Crystal & Space group & Functional & Reflectivity at 450 nm [%] & Reflectivity at 550 nm [%] & Reflectivity at 633 nm [%] & Reflectivity at 650 nm [%] \\
\hline
triclinic C24H12Cl4N4O2S8 & P-1 & r²SCAN+rVV10 & 18 & 17 & 14 & 13 \\